DFT results

We ran r²SCAN on Mo₂KO₆ in No. 225 and found that its magnetic moment is 0.00 μB per formula unit.